Simulation summary

With the study of adsorption in HSE06+D4 (starting from r2SCAN's structures), we obtain for the (001) facet of Bi2ZrO5 (Pnma) an adsorption energy of CO by HSE06+D4 of -0.28 eV.